DFT results

Task: estimate the DD-RSH-CAM result for interstitial Tl in TlCd(NO2)3 (R3).
Answer: (+1/0) defect level above the top of the valence band 3.88 eV and (+1/0) defect level below the bottom of the conduction band 2.05 eV

Q: What does PBE0 give for a Be-on-B substitution paired with antisite N on the B sublattice in h-boron nitride (P63/mmc)?
A: The (+1/0) defect level above the top of the valence band is 1.88 eV and the (0/−1) defect level above the top of the valence band is 3.65 eV.

Task: estimate the r2SCAN with HSE06 band edges result for an Al-on-Ge substitution in AgGeSiP3 (Cm) (remark: Its formation energy is below zero at every Fermi level, so either the crystal takes up this defect in bulk, or a competing phase that would limit it isn't listed).
Answer: (0/−1) defect level above the top of the valence band 0.04 eV and (0/−1) defect level below the bottom of the conduction band 0.27 eV

Q: What does r2SCAN+rVV10 with HSE06 band edges give for a C-on-As substitution in CuAu-type In0.5Ga0.5As?
A: The (0/−1) defect level above the top of the valence band is 0.02 eV and the (0/−1) defect level below the bottom of the conduction band is 0.68 eV.

Task: estimate the r2SCAN+rVV10 with HSE06 band edges result for the Cd vacancy in ordered CdTe0.75Se0.25 (R3m) (3a site at (0, 0, 0.49)).
Answer: (0/−1) defect level above the top of the valence band 0.31 eV, (0/−1) defect level below the bottom of the conduction band 0.88 eV, (−1/−2) defect level above the top of the valence band 0.47 eV and (−1/−2) defect level below the bottom of the conduction band 0.72 eV

Task: estimate the HSE result for F on S's site in 2H-WS2 (P63/mmc).
Answer: (+1/0) defect level above the top of the valence band 0.58 eV, (+1/0) defect level below the bottom of the conduction band 1.08 eV, (0/−1) defect level above the top of the valence band 1.55 eV and (0/−1) defect level below the bottom of the conduction band 0.11 eV

Q: What does r2SCAN with HSE06 band edges give for C on As's site in Zn2Sn2AsP3 (C2)?
A: The (0/−1) defect level above the top of the valence band is 0.02 eV and the (0/−1) defect level below the bottom of the conduction band is 1.37 eV.

Task: estimate the DD-RSH-CAM result for Sr vacancy in SrSnSi3O9 (P-6c2).
Answer: (−1/−2) defect level above the top of the valence band 3.11 eV and (−1/−2) defect level below the bottom of the conduction band 5.20 eV